hybrid DFT (HSE06) predicts that Ba₂SrCl₆ (P6̄2m) has a calculated least direct gap of 5.66 eV.